Crystal; Space group; Functional; Remark; Result
HfTa₄N₄; I4/m; DFT (PBEsol); -; "unit cell volume 208.1 Å³; number of formula units Z 2"
ZrGeTe₄; Cmc2₁; B3LYP; it relaxed far from the starting structure; unit cell volume (24 atoms) 1403 Å³
CoAl₂SO₈; Cmmm; r2SCAN meta-GGA; -; "unit cell volume 201.9 Å³; number of formula units Z 2"
fluorite-type cobalt disilicide; -; DFT (PBE); -; "unit cell volume 154.1 Å³; number of formula units Z 4"